- tetragonal Er4Cu5P7 [I-42m]: DFT-r2SCAN cell volume V (Z = 2) 523.5 Å³
- rhombohedral CuLuS2 [R-3m]: vdW-DF2 cell volume V (hexagonal axes) 245.9 Å³, number of atoms in the cell 12
- tetragonal WPt5 [P4/mmm]: DFT-PBEsol cell volume V (6 atoms) 90.47 Å³
- rock-salt indium monoarsenide: DFT (LDA) cell volume V (8 atoms) 176.7 Å³, volume per atom 22.08 Å³
- orthorhombic Pb3Bi2Te6 [Fddd]: r²SCAN+rVV10 cell volume V 3084 Å³, number of atoms in the cell 88, volume per atom 35.05 Å³
- orthorhombic MgCd3Se4 [Amm2]: revPBE cell volume V 479.4 Å³, number of formula units Z 2
- triclinic Y6Ga2Se9S3 [P1]: MACE-MPA-0 (machine-learned potential) cell volume V 512.6 Å³, number of formula units Z 1, volume per atom 25.63 Å³
- 6H-carborundum [P63mc]: SevenNet-0 (machine-learned potential) cell volume V (12 atoms) 125.9 Å³
- D023 zirconium trialuminide [I4/mmm]: DFT-r2SCAN cell volume V 275.2 Å³, number of formula units Z 4
- tetragonal ScZrGe [P4/nmm]: DFT-PBEsol cell volume V (6 atoms) 116.3 Å³
- Ti2SSe3 [P3m1]: optB88-vdW cell volume V (6 atoms) 132.6 Å³
- monoclinic Cd3ZnTe4 [C2/m]: PET-OMAD-S (machine-learned potential) cell volume V (16 atoms) 413.7 Å³